When Pb3MgSe2Te2 (R3m) is calculated with GFN1-xTB (tight binding), the volume is 26.2 Å³ per atom.
We ran HSE06 + SOC on Ga2Ca5As6 (Pbam) and found that its undoped Seebeck coefficient (600 K) is -130 μV/K and its undoped Seebeck coefficient (900 K) is -84 μV/K.
We ran r²SCAN+D3(BJ) on the (11-20) ZnLa3N surface (R-3c) (film thickness 3.5 Å) and found that its work function is 2.60 eV.
When EuPb2I6 (R-3m) is calculated with r²SCAN+rVV10, the field gradient Vzz (Pb) is 1.94 ×10²¹ V/m², the field gradient's asymmetry (Pb) is 0.00, the field gradient Vzz (Eu) is 0.61 ×10²¹ V/m², the field gradient's asymmetry (Eu) is 0.00, the quadrupole coupling size (Eu) is 13.3 MHz and the highest NQR line (Eu) is 4.00 MHz.